Simulation summary

compound	symmetry	method	result
BeMnAl₂O₆	Pmn2₁	r2SCAN+U	unit cell volume (Z = 2) 171.8 Å³
manganous nitrate	Pa3̄	r2SCAN+U	unit cell volume (36 atoms) 450.0 Å³; volume per atom 12.50 Å³
MgCrSi₄O₁₀	P4/ncc	SevenNet-0 (machine-learned potential)	unit cell volume 801.2 Å³; number of atoms in the cell 64
Ge₂SeTe	Pmn2₁	DFT (LDA)	unit cell volume 193.3 Å³; number of atoms in the cell 8; volume per atom 24.16 Å³
RuGe	Pm3̄m	DFT-PBEsol	unit cell volume 27.01 Å³; number of formula units Z 1
PbCd₂SeTe₂	Cm	SevenNet-0 (machine-learned potential)	unit cell volume (Z = 4) 893.4 Å³; volume per atom 37.22 Å³
Cs₇CaTe₅F₂₃	P1̄	r2SCAN+rVV10	unit cell volume (Z = 1) 837.0 Å³
LaNi2Zn3	P6/mmm	DFT (r2SCAN)	unit cell volume 96.78 Å³; number of atoms in the cell 6
NbNi₂Mg	P4/mmm	SevenNet-0 (machine-learned potential)	unit cell volume (4 atoms) 59.72 Å³; volume per atom 14.93 Å³
ScTaZr6	P-6m2	BEEF-vdW	unit cell volume 181.7 Å³; number of formula units Z 1
BaLaAl₂O₆	Fm3̄m	SevenNet-l3i5 (machine-learned potential)	unit cell volume (Z = 4) 468.6 Å³; volume per atom 11.71 Å³
YAsTe	P4/nmm	DFT (r2SCAN)	unit cell volume 151.6 Å³; number of formula units Z 2; volume per atom 25.27 Å³
Hf2NbN3	P-3m1	PET-OMat-S (machine-learned potential)	unit cell volume 68.81 Å³; number of atoms in the cell 6
Pt₆Al₈Si	R3̄	AM05	unit cell volume (hexagonal axes, Z = 3) 711.5 Å³; volume per atom 15.81 Å³
CaAcAsH₂	Cmcm	DFT (r2SCAN)	unit cell volume 391.4 Å³; number of atoms in the cell 20
NaPoSe2	I41/amd	DFT (r2SCAN)	unit cell volume 433.5 Å³; number of formula units Z 4
Ag₁₂Cd₅HfSn₅TcTe₁₂Se₁₂	C2	r2SCAN+rVV10	unit cell volume 2894 Å³; number of atoms in the cell 96
ZnGaSi₂P₄	C2	r2SCAN+rVV10	unit cell volume (128 atoms) 2469 Å³
CuAg₃Ga₂Al₂Te₈	C2	PET-OMAD-S (machine-learned potential)	unit cell volume (Z = 2) 936.4 Å³
B3 aluminium phosphide	-	DFT (LDA)	unit cell volume (Z = 4) 160.3 Å³
C6H6Se6	P21/c	rVV10	unit cell volume (36 atoms) 551.7 Å³
ZrTa₇Co₂Ni₂	Cmm2	MACE-MPA-0 (machine-learned potential)	unit cell volume (Z = 2) 384.1 Å³
Cu₂FeO₂(BO₃)	P1	r2SCAN+U	unit cell volume (36 atoms) 355.7 Å³
MgGa₂MoS₆	C2/c	DFT (r2SCAN)	unit cell volume (Z = 4) 816.0 Å³